DFT results

Calculations on PtV3N (#221) with r²SCAN yield a volume of the conventional unit cell of 60.00 Å³ and a number of formula units Z of 1.
With r²SCAN, we obtain for CsCdInCl6 (P312) a conventional cell volume (Z = 1) of 305.6 Å³.
Calculations on Hg2Cd5MgSe8 (#8) with PBEsol yield a cell volume V of 897.6 Å³ and a number of atoms in the cell of 32.
With PBE, we obtain for Ti3Te4 (C2/m) a unit cell volume (Z = 2) of 339.2 Å³ and a volume per atom of 24.23 Å³.
With rVV10, we obtain for geikielite (TiMgO3) a unit cell volume (hexagonal axes, Z = 6) of 316.8 Å³ and a volume per atom of 10.56 Å³.
Calculations on NH4ClO3 (R3m) with r2SCAN+D4 yield a conventional cell volume (hexagonal axes) of 254.6 Å³ and a number of atoms in the cell of 27.
With SevenNet-l3i5 (machine-learned potential), we obtain for Ti4CN (#119) a unit cell volume of 157.5 Å³, a number of formula units Z of 2 and a volume per atom of 13.12 Å³.
Calculations on Ag2KCsO4 (#5) with SevenNet-l3i5 (machine-learned potential) yield a cell volume (16 atoms) of 378.4 Å³.
With r²SCAN, we obtain for InRb2Br5 (#123) a unit cell volume of 314.4 Å³ and a number of formula units Z of 1.
Calculations on LuSeF (#187) with r²SCAN yield a conventional cell volume of 51.96 Å³ and a number of formula units Z of 1.
Calculations on Pt4RhFe (#38) with r²SCAN (remark: doubtful) yield a conventional cell volume (12 atoms) of 176.9 Å³ and a volume per atom of 14.74 Å³.
With PBEsol, we obtain for Zn2Cd2Mg2Te5Se (#6) a conventional cell volume of 366.9 Å³ and a number of atoms in the cell of 12.
With r2SCAN+U+rVV10, we obtain for PuCu2AgCl8 (#2) a unit cell volume (Z = 1) of 292.3 Å³.
Calculations on cubic TiPbO3 (#221) with PBEsol yield a unit cell volume of 60.30 Å³ and a number of atoms in the cell of 5.
With PBE, we obtain for TiHfBa6O10 (#121) a volume of the unit cell of 679.4 Å³ and a number of formula units Z of 2.
With r²SCAN, we obtain for InScYb2O (#123) a unit cell volume of 99.00 Å³, a number of atoms in the cell of 5 and a volume per atom of 19.80 Å³.
With r²SCAN, we obtain for Ga2Pd2O7 (#10) a cell volume V (Z = 4) of 471.7 Å³.
With r²SCAN, we obtain for wurtzite ZnPo a cell volume of 126.7 Å³, a number of atoms in the cell of 4 and a volume per atom of 31.68 Å³.
With PET-MAD-S 1.6 (machine-learned potential), we obtain for L10 PdPt a cell volume V of 30.26 Å³ and a number of atoms in the cell of 2.
With PBE, we obtain for NiCu3 (Pm-3m) a unit-cell volume (4 atoms) of 46.62 Å³.
With r2SCAN+rVV10, we obtain for PbLi2Cs2Br6 (#12) a volume of the conventional unit cell (Z = 2) of 796.4 Å³.
With PBE, we obtain for Cd2SeTe (R-3m) a volume of the conventional unit cell (hexagonal axes, 12 atoms) of 314.3 Å³.
With r2SCAN+U, we obtain for hexagonal SrNiO3 (P63/mmc) a cell volume V of 118.7 Å³ and a number of formula units Z of 2.
With r²SCAN, we obtain for YHfN2 (R-3m) a unit cell volume (hexagonal axes) of 154.5 Å³ and a number of formula units Z of 3.
With r2SCAN+D3(BJ), we obtain for PtNbHf2 (#225) a unit cell volume (Z = 4) of 288.6 Å³.
With LDA, we obtain for bcc V a unit-cell volume (2 atoms) of 25.06 Å³ and a volume per atom of 12.53 Å³.
With PET-MAD-S 1.6 (machine-learned potential), we obtain for NaCu3Hg2Ge2S8 (C2) a conventional cell volume (Z = 2) of 672.0 Å³.
With TPSS, we obtain for NbPb2ScO6 (#25) a volume of the unit cell of 139.2 Å³, a number of atoms in the cell of 10 and a volume per atom of 13.92 Å³.
With r²SCAN, we obtain for SnCdZnO3 (P-3m1) a cell volume V (Z = 2) of 154.3 Å³ and a volume per atom of 12.86 Å³.
With r²SCAN, we obtain for SnPd5Si (#123) a unit cell volume of 109.8 Å³ and a number of formula units Z of 1.
With PBE+U, we obtain for NiK2O2 (#139) a unit cell volume of 204.8 Å³ and a number of atoms in the cell of 10.
Calculations on IrNi5Cu4 (P4/mmm) with PET-OMat-S (machine-learned potential) yield a volume of the unit cell of 115.8 Å³, a number of atoms in the cell of 10 and a volume per atom of 11.58 Å³.